Calculated properties

r²SCAN run on ZrCoIrGa in F-43m finished: unscreened Drude plasma energy = 3.23 eV, lowest-energy plasmon = 15.83 eV, absorptance averaged over the solar spectrum in the opaque limit = 54 %, visible light transmission (VLT) through a 10 nm film = 27 %, average imaginary part of the interband relative permittivity (800–2500 nm) = 20
r²SCAN run on In2 O14 P4 Sr1 in C2/c, #15 finished: shear elastic modulus = 41.6 GPa, Young's modulus = 107 GPa, Poisson ratio (ν) = 0.29, calculated density = 4.02 g cm⁻³, bulk modulus = 82.7 GPa, Ranganathan–Ostoja-Starzewski anisotropy index = 0.56
r²SCAN+rVV10 shifted to the HSE06 gap run on Br4 Ge1 Mg1 in R-3m, #166 finished: photon energy at which the direct absorption coefficient reaches 1 μm⁻¹ = 3.47 eV, calculated onset–gap separation (E_onset − E_gap) = 0.29 eV, photon energy at which the direct absorption coefficient reaches 10 μm⁻¹ = 3.82 eV, direct optical absorption coefficient α at λ = 589 nm = 0.00 per μm, limiting efficiency of a 0.5-micrometre-thick solar cell based on the direct absorption spectrum = 1.3 %
r²SCAN run on Pd3 Si1 in C2/m, #12 finished: elastic tensor component C11 = 263 GPa, elastic tensor component C12 = 148 GPa, elastic tensor component C13 = 155 GPa, elastic tensor component C22 = 221 GPa, elastic tensor component C23 = 107 GPa, elastic tensor component C33 = 207 GPa